Computed values

r²SCAN+U+rVV10 run on NiV₂F₁₂ (space group P2₁, No. 4) finished: interlayer slip barrier per unit area = 1.02 meV/Å², barrier height for layer gliding (at the higher-barrier gap where there are two) = 1.02 meV/Å²
r²SCAN+D4 run on uranium nitride bromide (space group R3̄m, No. 166) finished: interlayer slip barrier per unit area = 0.97 meV/Å², barrier height for layer gliding (at the higher-barrier gap where there are two) = 0.97 meV/Å²
r²SCAN+D4 run on HfSe₂S (space group P2₁/m, No. 11) finished: interlayer slip barrier per unit area = 2.17 meV/Å²
r²SCAN+rVV10 run on ScTe5 (space group Cmcm) finished: interlayer slip barrier per unit area = 3.17 meV/Å², barrier height for layer gliding (at the higher-barrier gap where there are two) = 3.17 meV/Å²
rev-vdW-DF2 run on monoclinic germanium arsenide finished: interlayer slip barrier per unit area = 4.38 meV/Å²
r²SCAN+rVV10 run on Nb₃Te₂ (space group I4/mmm, No. 139) finished: interlayer slip barrier per unit area = 3.90 meV/Å², barrier height for layer gliding (at the higher-barrier gap where there are two) = 3.90 meV/Å²
r²SCAN+D4 run on Ta₃V₃MoSe₁₄ (space group R3, No. 146) finished: interlayer slip barrier per unit area = 1.31 meV/Å²
r²SCAN+rVV10 run on CrBr₂Cl (space group C2/m, No. 12) finished: interlayer slip barrier per unit area = 1.26 meV/Å², barrier height for layer gliding (at the higher-barrier gap where there are two) = 1.26 meV/Å²
r²SCAN+rVV10 run on 2H-vanadium ditelluride (space group P6₃/mmc, No. 194) finished: interlayer slip barrier per unit area = 2.02 meV/Å², barrier height for layer gliding (at the higher-barrier gap where there are two) = 2.02 meV/Å²
r²SCAN+rVV10 run on VS₃ (space group P2₁/m, No. 11) finished: interlayer slip barrier per unit area = 1.80 meV/Å², barrier height for layer gliding (at the higher-barrier gap where there are two) = 1.80 meV/Å²
r²SCAN+rVV10 run on Cr₃Nb₅Se₂₀ (space group Pm, No. 6) finished: interlayer slip barrier per unit area = 5.10 meV/Å², barrier height for layer gliding (at the higher-barrier gap where there are two) = 5.10 meV/Å²
r²SCAN+rVV10 run on NbMoS (space group P4/nmm, No. 129) finished: interlayer slip barrier per unit area = 11.28 meV/Å², barrier height for layer gliding (at the higher-barrier gap where there are two) = 11.28 meV/Å²